Compound  Space group  System  Functional  γ_el [mJ/(mol K²)]
titanium niobium oxide TiNbO4  I-4m2  -2% uniaxial strain parallel to [001]  PBEsol+DMFT  35.004